Ta3SeBr7 (P3m1) by r2SCAN+rVV10 → exfoliation energy 17.0 meV/Å^2, exfoliation energy 67 meV atom⁻¹, vacuum level shift ΔE_vac across the layer 0.83 eV, monolayer thickness t (top to bottom atomic plane) 3.62 Å, monolayer strain on release from the crystal 0.0 %
Nb2Co2GaSb (I-42d) by PET-OMat-S (machine-learned potential) → Hill shear modulus 78.17 GPa, Young's modulus E in the Hill approximation 202.2 GPa, elastic stiffness c11 291.6 GPa, elastic stiffness c12 101.5 GPa, elastic stiffness c13 99.06 GPa, elastic stiffness c33 284.8 GPa
NaPr(SeO₄)₂ (No. 2), at T = 300 K by DFT (r2SCAN) → median vg (heat carriers) 2.2 km s⁻¹
InN (Pbam) by Meep, on r2SCAN with the gap of HSE06 → wire-grid polarizer extinction ratio at 193 nm 34.0 dB, WGP transmission T (λ = 193 nm) 29 %
K₃BN₂ (No. 167) by DFT (r2SCAN) → average Bader volume of K 20.5 Å³, average Bader volume of B 3.8 Å³, average Bader volume of N 24.7 Å³
Ba₃AlO₅ (No. 127) by r2SCAN0 → theoretical Eg (direct) 1.82 eV, density ρ 5.57 g cm⁻³
ZrRhAg₂ (No. 139) by DFT (r2SCAN) → bulk modulus 153 GPa
FeSiP₃O₁₁ (No. 167) by r2SCAN+U → Néel temperature 4.3 K, mean-field transition temperature TMF 6.1 K, TCW -6.4 K, magnon band width 0.63 meV, speed of the fastest magnons 0.33 km s⁻¹